Computed values

- Rb2Na3ReO6 in C2/m, V_O, 4i, frac. coords. 0.3 0 0.67, growth conditions minimizing the defect's E_form: r²SCAN with HSE06 band edges (remark: further charges may be stable) formation energy E_f of the defect with charge +2 for a Fermi level at the top of the valence band -4.84 eV, formation energy E_f of the defect with charge +1 for a Fermi level at the top of the valence band -2.65 eV
- Zn3Te2Se in Cc, N_Te, 4a site at x = 0.39, y = 0.25, z = 0.64, growth conditions giving the lowest defect formation energy: r²SCAN+rVV10 with HSE06 band edges formation energy E_f of the defect with charge 0 for a Fermi level at the top of the valence band 2.66 eV, formation energy E_f of the defect with charge -1 for a Fermi level at the top of the valence band 2.72 eV